Na2SnGeI6 in R3, rhombohedral
functional: EV93
remark: doubtful
m_e*: 0.40 m0

KTaO3 in Pm-3m, +1% biaxial strain in the (110) plane, other dimensions held
functional: r²SCAN-L
m_e*: 0.43 m0
expt.: KTaO3 (Pm-3m): electron mass = 0.5 m_e (density-of-states, degenerate n-type, Schottky barrier tunnelling)